DFT results

[DFT (r2SCAN)] PuPaBa2O6 [No. 14]: sizes of spin moments (with spin-orbit coupling, Pu) = 4.18 μB, net spin moment (with spin-orbit coupling) = 4.85 μB per formula unit
[r2SCAN+rVV10] PuCs3S3 [No. 2]: sizes of spin moments (with spin-orbit coupling, Pu) = 4.38 μB
[r2SCAN+U] SnMnTeO6 [No. 163]: sizes of spin moments (with spin-orbit coupling, Mn) = 4.36 μB
[DFT (r2SCAN)] Pt4NiFe3 [No. 51]: sizes of spin moments (with spin-orbit coupling, Fe) = 3.31 μB, sizes of spin moments (with spin-orbit coupling, Ni) = 0.91 μB, sizes of spin moments (with spin-orbit coupling, Pt) = 0.41 μB, net spin moment (with spin-orbit coupling) = 12.00 μB per formula unit
[DFT (r2SCAN)] SnZnEu [No. 62]: sizes of spin moments (with spin-orbit coupling, Eu) = 6.82 μB, net spin moment (with spin-orbit coupling) = 7.04 μB per formula unit
[r2SCAN+U] NpNaRbBr6 [No. 163]: sizes of spin moments (with spin-orbit coupling, Np) = 2.84 μB, net spin moment (with spin-orbit coupling) = 2.88 μB per formula unit
[DFT (r2SCAN)] LaVSn [P4/nmm]: sizes of spin moments (with spin-orbit coupling, La) = 0.29 μB, sizes of spin moments (with spin-orbit coupling, V) = 2.80 μB
[DFT (r2SCAN)] Fe2NiAu [P4mm]: sizes of spin moments (with spin-orbit coupling, Ni) = 0.72 μB, net spin moment (with spin-orbit coupling) = 6.57 μB per formula unit
[r2SCAN+rVV10] Pa2Fr2S5 [No. 64]: sizes of spin moments (with spin-orbit coupling, Pa) = 0.71 μB, net spin moment (with spin-orbit coupling) = 1.84 μB per formula unit
[DFT (r2SCAN)] SnCo2Mg2 [No. 127]: sizes of spin moments (with spin-orbit coupling, Co) = 1.52 μB
[r2SCAN+rVV10] PuBr2 [No. 186]: sizes of spin moments (with spin-orbit coupling, Pu) = 5.05 μB, net spin moment (with spin-orbit coupling) = 5.86 μB per formula unit
[r2SCAN+U] MgMnSnO4 [Imma]: sizes of spin moments (with spin-orbit coupling, Mn) = 4.09 μB